Simulation summary

Compound  Symmetry  Functional  Result
PbCd6S7  R3m  DFT (LDA)  unit cell volume (hexagonal axes, 42 atoms) 1045 Å³
CaZn2As2  P-3m1, no. 164  DFT-r2SCAN  cell volume (Z = 1) 103.9 Å³
RaNbO3  P6_3/mmc, no. 194  r2SCAN+rVV10  unit-cell volume 298.6 Å³; number of formula units Z 4
Re7CN2  P-6m2  DFT-r2SCAN  unit-cell volume (Z = 1) 122.9 Å³
BeZnSb4  P4_1, no. 76  DFT-r2SCAN  volume of the unit cell (Z = 4) 692.2 Å³
Sn2Pb2HgTe5  Cm, no. 8  DFT-PBEsol  cell volume (Z = 2) 623.2 Å³
Y2SnSe  I4_1/amd, no. 141  DFT-r2SCAN  unit cell volume (16 atoms) 437.4 Å³
RbZn2AsTe  Pnma, no. 62  DFT-HSE06  unit cell volume 539.8 Å³; number of atoms in the cell 20